First-principles data

According to r2SCAN+rVV10, osmium trioxide difluoride (OsO<sub>3</sub>F<sub>2</sub>) (P2<sub>1</sub>/c) has an elastic constant (C11) of 40.2 GPa, an elastic constant (C12) of 7.9 GPa, an elastic constant (C13) of 19.2 GPa, an elastic constant (C22) of 48.6 GPa, an elastic constant (C23) of 16.4 GPa and an elastic constant (C33) of 39.8 GPa.

At the DFT (r2SCAN) level, LiTl<sub>2</sub>Pu<sub>3</sub>O<sub>12</sub> (R-3m) shows a magnetisation of 0.039 T.